Computed values

MoNi5Cu2 (space group I4/mmm) by r2SCAN meta-GGA -> volume 11.3 Å³/atom
CuAs₄S₃Cl (space group Pbcm) by r2SCAN+rVV10 -> bulk over shear modulus 1.69, longitudinal sound speed 2.79 km/s, transverse sound speed 1.61 km/s, mean sound speed 1.78 km/s, Debye temperature 184 K, minimum lattice thermal conductivity 0.40 W/(m K)
V₂MoO₈(010) deposited on tin sesquisulfide (101) by r2SCAN+rVV10 with HSE06 band edges -> valence offset (film less substrate) -1.72 eV, conduction offset (film less substrate) -0.99 eV
Cu₂SiTe₂Se (space group Cmc2₁) by r2SCAN meta-GGA -> elastic constant (C44) 20.0 GPa, elastic constant (C55) 25.0 GPa, elastic constant (C66) 29.8 GPa
CrFeF₆ (space group P312), temperature: 300 by Boltzmann equation in PET-OMat, on a structure that the potential relaxed and DFT didn't -> share of the lattice thermal conductivity that is tunnelling between modes at 300 K by the Boltzmann equation in a learned potential 2.74 %, share of the heat-carrying phonons' scattering that is by four-phonon collisions at 300 K by the Boltzmann equation in a learned potential 7.1 %, free path beyond which half of the heat is carried at 300 K by the Boltzmann equation in a learned potential 40.6 nm, lattice thermal conductivity along a at 300 K by the Boltzmann equation in a learned potential 9.46 W/(m K), lattice thermal conductivity along b at 300 K by the Boltzmann equation in a learned potential 9.46 W/(m K), lattice thermal conductivity along c at 300 K by the Boltzmann equation in a learned potential 16.02 W/(m K)
Pd₃FeSb₈ (space group R3̄) by r2SCAN meta-GGA -> calculated band gap with spin-orbit coupling 0.00 eV
C₁₇H₁₁N₅O₂ (space group P1̄) by r2SCAN+rVV10 shifted to the HSE06 gap -> refractive index at 589 nm (at 10° from a) 1.59, refractive index at 589 nm (at 36° from c) 2.09, refractive index at 589 nm (at 50° from b) 3.57
UOIBr (space group Pc) by r2SCAN+rVV10 -> field gradient Vzz (O) -2.34 ×10²¹ V/m², field gradient's asymmetry (O) 0.85, quadrupole coupling size (O) 1.45 MHz, highest NQR line (O) 0.394 MHz, field gradient Vzz (I) 14.4 ×10²¹ V/m², field gradient's asymmetry (I) 0.25
Fd-3m Si(111) on Pmc21 ScAlN2(010) [wurtzite (10-10)] by r2SCAN+rVV10 -> shortest distance across 1.80 Å
a-(Al₂O₃)₀.₄₂₉(SiO₂)₀.₄₉₆(Y₂O₃)₀.₀₇₅ by r2SCAN+rVV10 (remark: a learned potential made the glass; this method failed its lab check; its conductivities tend to be low) -> Allen-Feldman thermal conductivity (100 K) 0.484 W/(m K), Allen-Feldman thermal conductivity (150 K) 0.714 W/(m K), Allen-Feldman thermal conductivity (200 K) 0.882 W/(m K), Allen-Feldman thermal conductivity (250 K) 1.00 W/(m K), Allen-Feldman thermal conductivity (400 K) 1.21 W/(m K), Allen-Feldman thermal conductivity (500 K) 1.28 W/(m K)
AlGa₂Nb₅ (space group I4/mcm) by r2SCAN meta-GGA -> formation energy -0.36 eV/atom
CrB-type TaB by r2SCAN meta-GGA -> highest phonon energy 84 meV
K₂OHBr (space group P2₁/m), p-type conduction by HSE06 + SOC -> Seebeck coefficient at 900 K (doping 1e+18 per cm³) 832 μV/K, Seebeck coefficient at 900 K (doping 1e+19 per cm³) 634 μV/K, Seebeck coefficient at 900 K (doping 1e+20 per cm³) 436 μV/K, Seebeck coefficient at 900 K (doping 1e+21 per cm³) 242 μV/K
BiFrBr₆ (space group R3̄), (112̄0) in-plane biaxial strain of +0.75% by PBE0-1/3+SOC -> calculated band gap 2.48 eV
Pb₄O₂SBr₂ (space group C2/m) by r2SCAN meta-GGA -> formation energy -1.17 eV/atom
Ga2AlCrO6 (space group R3) by r2SCAN+U shifted to the HSE06 gap -> refractive index at long wavelengths 1.94, electronic permittivity 3.75, refractive index at 589 nm 1.97, birefringence at long wavelengths 0.021, birefringence at 589 nm 0.022, Abbe number 47